1. K3NdSi2O7 (space group P63/mcm): r2SCAN meta-GGA density 3.33 g/cm³
2. CdInSbTe (space group R3m): HSE06 with spin–orbit coupling undoped conductivity over relaxation time (300 K) 1.5e-05 ×10¹⁸ per Ω m s, undoped conductivity over relaxation time (600 K) 0.0097 ×10¹⁸ per Ω m s, undoped conductivity over relaxation time (900 K) 0.11 ×10¹⁸ per Ω m s
3. monoclinic Al2Se3 (aluminum selenide) (space group Cc): r2SCAN meta-GGA largest longitudinal e 0.14 C/m², largest longitudinal d 2.9 pC/N, largest shear d 5.4 pC/N, size of hydrostatic d 4.0 pC/N, largest longitudinal g 44.9 mV m/N, largest thickness coupling k2 0.5 %
4. tetragonal Al2CoV (space group P4/mmm): r2SCAN meta-GGA plasma frequency 3.60 eV, rms Fermi velocity 4.04 ×10⁵ m/s, resistivity times mean free path 15.9 ×10⁻¹⁶ Ω m², lowest plasma frequency 3.40 eV, highest plasma frequency 3.70 eV, resistivity times mean free path along best axis 14.9 ×10⁻¹⁶ Ω m²
5. monoclinic TaY2C2 (space group C2/c): r2SCAN meta-GGA field gradient Vzz (Ta) -27.2 ×10²¹ V/m², field gradient's asymmetry (Ta) 0.51, quadrupole coupling size (Ta) 2088 MHz, highest NQR line (Ta) 435 MHz, field gradient Vzz (C) 1.21 ×10²¹ V/m², field gradient's asymmetry (C) 0.56
6. Na3Zn2O4 (space group Pnnm): HSE06 hybrid DFT calculated band gap 0.0 eV
7. hexagonal TaSi2(0001) deposited on tetragonal SnF4(001): r2SCAN+rVV10 with HSE06 band edges (remark: this method failed a lab check: a barrier's change between two metals on one substrate) electron barrier 0.135 eV, hole barrier 5.41 eV
8. trigonal Cs2ZrF6 (cesium hexafluorozirconate) (space group P-3m1), Al incorporated on the Zr sublattice: HSE06 hybrid DFT (remark: further charges may be stable) transition level above valence band (0/-1) 2.34 eV, transition level below conduction band (0/-1) 6.88 eV
9. hexagonal MoGe2 (molybdenum digermanide) (space group P6222): r2SCAN meta-GGA bulk modulus 178 GPa
10. BaZn2As2 (space group P-3m1), -2% biaxial strain in the (0001) plane: DFT (PBEsol) median energy of the optical transitions 2.923 eV, energy relative to the unstrained cell 7.994 meV/atom, mean in-plane stress, positive in tension -2.697 GPa
11. rhombohedral Bi3SbTe6 (space group R-3m), Bi 4f7/2 core level: HSE06 hybrid DFT binding energy from the valence band top 156.31 eV
12. PbSnSSe (space group R3m): DFT (PBEsol) lowest optical phonon at the zone centre (negative if imaginary) 39.72 cm⁻¹
13. Sr4Te3 (space group R-3m), -0.8% uniaxial strain along [1-100]: HSE12 volume 41 Å³/atom
14. orthorhombic Ti5La4O2S12 (space group Amm2): r2SCAN meta-GGA volume 20 Å³/atom
15. tetragonal InAgGeTe4 (space group I-4), Sn incorporated on the In sublattice: r2SCAN+rVV10 with HSE06 band edges transition level above valence band (+1/0) 0.84 eV, transition level below conduction band (+1/0) 0.51 eV, transition level above valence band (0/-1) 0.91 eV, transition level below conduction band (0/-1) 0.44 eV
16. orthorhombic Na2HgCl4 (sodium tetrachloromercurate) (space group Cmmm): r2SCAN+rVV10 electron density of states mass 0.53 m_e, effective density of conduction states at 300 K 9.6e+18 per cm³, distance to the next conduction band 3.59 eV, hole mass 3.0 m_e, hole density of states mass 6.7 m_e, effective density of valence states at 300 K 4.4e+20 per cm³